We ran r2SCAN on Ta4ZnC3 (P6_3/mmc, hexagonal) and found that its CIELAB lightness L* is 79, its color coordinate a* is -2, its b* value is -3 and its chroma (C*_ab) is 4.

We ran r2SCAN on Mg3HfPt2 (Pmc2_1, orthorhombic) and found that its CIELAB lightness L* is 82, its color coordinate a* is 0.00, its b* value is 4 and its chroma (C*_ab) is 4.

We ran r2SCAN on TaNi4Au (F-43m, cubic) and found that its CIELAB lightness L* is 79, its color coordinate a* is 8, its b* value is 0.00 and its chroma (C*_ab) is 8.

When YMg2ZrAu4 (P4/mmm, tetragonal) is calculated with r2SCAN, the CIELAB lightness L* is 73, the color coordinate a* is 7, the b* value is 5 and the chroma (C*_ab) is 9.

When TiNb2Rh9 (P4/mmm, tetragonal) is calculated with r2SCAN, the CIELAB lightness L* is 84, the color coordinate a* is 3, the b* value is -4 and the chroma (C*_ab) is 5.

When TaNbMnRu (P4mm) is calculated with r2SCAN, the CIELAB lightness L* is 79, the color coordinate a* is -1, the b* value is -4 and the chroma (C*_ab) is 4.

When ScRhGa5 (P4/mmm) is calculated with r2SCAN, the CIELAB lightness L* is 81, the color coordinate a* is -2, the b* value is 4 and the chroma (C*_ab) is 5.

We ran r2SCAN on Pd5Au5In2 (C2/m, monoclinic) and found that its CIELAB lightness L* is 81, its color coordinate a* is 1, its b* value is 8 and its chroma (C*_ab) is 8.

We ran r2SCAN on MgRh3Sn2 (Cmmm, orthorhombic) and found that its CIELAB lightness L* is 75, its color coordinate a* is 0.00, its b* value is 1 and its chroma (C*_ab) is 1.

When Pt5CdP (P4/mmm, tetragonal) is calculated with r2SCAN, the CIELAB lightness L* is 83, the color coordinate a* is -1, the b* value is 1 and the chroma (C*_ab) is 2.

We ran r2SCAN on ordered UGa1.5Al0.5 (P6_3/mmc, hexagonal) and found that its CIELAB lightness L* is 81, its color coordinate a* is -2, its b* value is 4 and its chroma (C*_ab) is 4.

We ran r2SCAN on Y2Pt4CuAl3 (P-4m2, tetragonal) and found that its CIELAB lightness L* is 79, its color coordinate a* is 3, its b* value is 10 and its chroma (C*_ab) is 10.

When CaIr4Si2 (P4_2/mnm, tetragonal) is calculated with r2SCAN, the CIELAB lightness L* is 76, the color coordinate a* is 2, the b* value is -3 and the chroma (C*_ab) is 4.

We ran r2SCAN on CaTiPd6 (P4/mmm, tetragonal) and found that its CIELAB lightness L* is 81, its color coordinate a* is 5, its b* value is 5 and its chroma (C*_ab) is 7.

We ran r2SCAN on Sc2Rh5InB2 (P4/mbm, tetragonal) and found that its CIELAB lightness L* is 76, its color coordinate a* is -1, its b* value is 7 and its chroma (C*_ab) is 7.

We ran r2SCAN on Ca3Rh8In (R3m, rhombohedral) and found that its CIELAB lightness L* is 85, its color coordinate a* is 1, its b* value is 2 and its chroma (C*_ab) is 3.

When Y2Ni4PdGa3 (P-4m2) is calculated with r2SCAN, the CIELAB lightness L* is 80, the color coordinate a* is 1, the b* value is 1 and the chroma (C*_ab) is 2.

When ScZrP (P-62m, hexagonal) is calculated with r2SCAN, the CIELAB lightness L* is 81, the color coordinate a* is -5, the b* value is 19 and the chroma (C*_ab) is 19.

We ran r2SCAN on Th6Mg23 (Fm-3m, cubic) and found that its CIELAB lightness L* is 90, its color coordinate a* is -1, its b* value is 6 and its chroma (C*_ab) is 6.

We ran r2SCAN on MoPd9Ag2 (P4/mmm, tetragonal) and found that its CIELAB lightness L* is 85, its color coordinate a* is 0.00, its b* value is 1 and its chroma (C*_ab) is 1.

When Fe2TiGe (P4/mmm) is calculated with r2SCAN, the CIELAB lightness L* is 78, the color coordinate a* is 1, the b* value is 2 and the chroma (C*_ab) is 2.

When Ge3Se2S (C2/m, monoclinic) is calculated with r2SCAN, the CIELAB lightness L* is 87, the color coordinate a* is -4, the b* value is -2 and the chroma (C*_ab) is 5.

We ran r2SCAN on YMgAg2 (Fm-3m) and found that its CIELAB lightness L* is 77, its color coordinate a* is 14, its b* value is 15 and its chroma (C*_ab) is 21.

We ran r2SCAN+U on calcium ferrate(IV) (Pnma, orthorhombic) and found that its CIELAB lightness L* is 58, its color coordinate a* is -1, its b* value is -9 and its chroma (C*_ab) is 9.

We ran r2SCAN on Mg2Cu6As5 (I4/mmm, tetragonal) and found that its CIELAB lightness L* is 73, its color coordinate a* is 3, its b* value is 3 and its chroma (C*_ab) is 4.

We ran r2SCAN on TiTaC2 (P4/mmm, tetragonal) and found that its CIELAB lightness L* is 64, its color coordinate a* is 2, its b* value is -6 and its chroma (C*_ab) is 6.

When Sc5IrPt2 (Pbam, orthorhombic) is calculated with r2SCAN, the CIELAB lightness L* is 74, the color coordinate a* is 2, the b* value is 8 and the chroma (C*_ab) is 8.

When LaAgSn (P6_3mc, hexagonal) is calculated with r2SCAN, the CIELAB lightness L* is 77, the color coordinate a* is 4, the b* value is -1 and the chroma (C*_ab) is 4.

We ran r2SCAN+rVV10 on La3InSe2 (Immm, orthorhombic) and found that its CIELAB lightness L* is 67, its color coordinate a* is 3, its b* value is 9 and its chroma (C*_ab) is 9.

We ran r2SCAN+U on Np2AmO6 (P-3m1) and found that its CIELAB lightness L* is 47, its color coordinate a* is 2, its b* value is 3 and its chroma (C*_ab) is 4.

We ran r2SCAN on V2GaN (R3m, rhombohedral) and found that its CIELAB lightness L* is 74, its color coordinate a* is 0.00, its b* value is 1 and its chroma (C*_ab) is 1.

We ran r2SCAN on Pd5AuGa6 (Cmmm, orthorhombic) and found that its CIELAB lightness L* is 82, its color coordinate a* is 0.00, its b* value is 7 and its chroma (C*_ab) is 7.